Within OFR2, cubic HfMnRhFe (F4̄3m) is found to have a volume of the conventional unit cell (Z = 4) of 227.4 Å³ and a volume per atom of 14.21 Å³.
trigonal IrCoCu₂Al₆ (P3m1) was studied in DFT (PBEsol), where its volume of the conventional unit cell equals 145.5 Å³ and its number of formula units Z equals 1.
Within DFT (PBE), orthorhombic Ga₃PSb₂ (C222) is found to have a volume of the conventional unit cell (24 atoms) of 640.4 Å³ and a volume per atom of 26.68 Å³.
Ba2GdRuO6 (Fm-3m) was studied in DFT (r2SCAN), where its volume of the conventional unit cell (40 atoms) equals 595.2 Å³.